With r2SCAN, we obtain for hexagonal RbPF6 (rubidium hexafluorophosphate) (space group P63mc) a volume of the unit cell (32 atoms) of 595.8 Å³ and a volume per atom of 18.62 Å³.